DFT results

Compound  Functional  Remark  Result
hexagonal WC(101̄0)/rutile RuO₂(110)  r2SCAN+rVV10  -  work of separation 2.10 J/m²; shortest distance across 1.39 Å; contact potential 0.0782 eV
Cmce Ba5Sb4(100) on Fm-3m CdO(100)  r2SCAN+rVV10  -  work of separation 1.05 J/m²; shortest distance across 2.18 Å
Pt(001) bonded to baddeleyite-type HfO₂(111)  r2SCAN+rVV10  this method failed a lab check: a work of adhesion's change between two substrates  work of separation 1.34 J/m²; work of adhesion (at most twice the metal's surface energy) 1.34 J/m²; contact angle 118 degrees
cubic AlP(110)/scheelite CaWO₄(001)  r2SCAN+rVV10  -  work of separation 0.991 J/m²; shortest distance across 1.84 Å; interface dipole 0.553 eV